C4N6 (Cmce) / r2SCAN+rVV10 / energy above hull 712 meV/atom / cohesive energy 5.28 eV/atom / density 1.65 g/cm³
beta-PtI2 (P21/c) / r2SCAN+rVV10 / bulk modulus 18 GPa
MgMnV4O12 (C2) / r2SCAN+U / bulk modulus 46 GPa
ZrW2N3 (R32) / DFT-HSE06 (remark: doubtful: it includes the strain energy of another functional's geometry) / formation energy -0.7 eV per atom
Sr4LaCo5O15 (C2) / r2SCAN+U / largest spin moment within a sphere 2.59 μB
Sc2Ir3Ga (P-3m1) / DFT-r2SCAN / plasmonic quality −ε1/ε2 at 633 nm 0.20 / sunlight absorbed by an opaque piece 42 % / daylight through a 10 nm film 28 % / width of hyperbolic range 0.00 eV / mean interband ε2 from 800 to 2500 nm 54
In2Te2Se (Cc), conduction-band electrons / HSE06 + SOC / Seebeck coefficient at 300 K (doping 1e+18 per cm³) -258 μV/K / Seebeck coefficient at 300 K (doping 1e+19 per cm³) -99 μV/K / Seebeck coefficient at 300 K (doping 1e+20 per cm³) -59 μV/K
PdNbSe (P2_13) / MACE-MPA-0 (machine-learned potential) / volume 19 Å³ per atom
GeP3 (germanium triphosphide) (Pmm2) / DFT-r2SCAN / states at the Fermi level 0.29 per eV per atom
a-ZnO-Al2O3-SnO2 (23.5 mol% Al2O3 and 17.3 mol% SnO2, balance ZnO) / r2SCAN+rVV10 (remark: a learned potential made the glass) / density 4.889 g/cm³ / Young's modulus 118.022 GPa / mean coordination of the cations 4.583 / mean bond length 1.937 Å / formation energy -2.264 eV/atom
TlSrLaCuO5 (P4mm) / r2SCAN+U / sizes of spin moments (with spin-orbit coupling, Cu) 0.59 μB
Ca2RhSi3 (Fmmm) / DFT-r2SCAN / interband ε2 (0.5 eV) 49 / interband ε2 (0.75 eV) 45 / interband ε2 (1 eV) 23 / interband ε2 (1.25 eV) 12 / interband ε2 (1.5 eV) 10 / interband ε2 (2 eV) 11
Ba2Pd4InAs3 (P-4m2) / DFT-r2SCAN / width of hyperbolic range 0.00 eV / mean interband ε2 from 800 to 2500 nm 30
KAg2GaF6 (P2_1/c) / r2SCAN + SOC / valence spin splitting 0.00 meV / valence spin splitting coefficient α 0.00 eV Å / conduction spin splitting 0.00 meV / conduction spin splitting coefficient α 0.00 eV Å
Magnéli phase Ti6O11 / r2SCAN+U / gap slope with pressure -10.3 meV/GPa / calculated gap slope with log volume 2.03 eV / log moment slope with log volume 0.45 / hydrostatic bulk modulus 197 GPa
SrPt3Au9 (C2/m) / DFT-r2SCAN / interband ε2 (0.5 eV) 47 / interband ε2 (0.75 eV) 40 / interband ε2 (1 eV) 36 / interband ε2 (1.25 eV) 31 / interband ε2 (1.5 eV) 25 / interband ε2 (2 eV) 18